{"formula": "BaSnBrCl3", "sg": "P21/m", "xc": "DD-r²SCANH with spin-orbit coupling", "DD-r²SCANH direct–fundamental gap difference Eg,dir − Eg [eV]": 0.10}
{"formula": "TaRuIrSi", "sg": "Cmc21", "xc": "r²SCAN", "crystal density [g/cm3]": 14.36, "atomization energy per atom [eV per atom]": 7.17, "DOS at EF [per eV per atom]": 0.385}